* Mn(BH₄)₂ (manganese borohydride) (space group P-4n2): r2SCAN B quadrupolar coupling magnitude 0.398 MHz, max. NQR freq. (B) 0.199 MHz
* C₁₆H₁₂BrNO₃ (space group P2₁): r2SCAN+rVV10 electric field gradient V_zz at N -8.49 ×10²¹ V/m², asymmetry parameter η of the N EFG tensor 0.33, N quadrupolar coupling magnitude 4.19 MHz, max. NQR freq. (N) 3.50 MHz, electric field gradient V_zz at Br 72.7 ×10²¹ V/m², asymmetry parameter η of the Br EFG tensor 0.11
* P63/mmc BN(0001) on P63/mmc Zr2N2S(0001): r2SCAN+rVV10 with HSE06 band edges valence band lineup (BN measured from Zr₂N₂S) -0.44 eV, conduction band lineup (BN measured from Zr₂N₂S) 3.64 eV
* Ta₆NiRu₅ (space group Immm): r2SCAN interband contribution to ε_2 at 3 eV 23, interband contribution to ε_2 at 5 eV 14